With r²SCAN+rVV10, we obtain for cesium cerium protactinium sulfide (Cs₂Ce₂PaS₆) (C2/m) a μ0M of 0.095 T.
Calculations on potassium nickel uranium sulfide (KNiU₂S₄) (Cmcm) with r2SCAN yield a μ0M of 0.32 T and an electron spin polarisation at εF of 99 %.
With r2SCAN, we obtain for Ni5Zn2 (Cccm) a μ0M of 0.26 T and an electron spin polarisation at εF of -62 %.
With r²SCAN+rVV10, we obtain for Al(SeO₃)₂·2H₂O (P2₁/c) a μ0M of 0.072 T and an electron spin polarisation at εF of -100 %.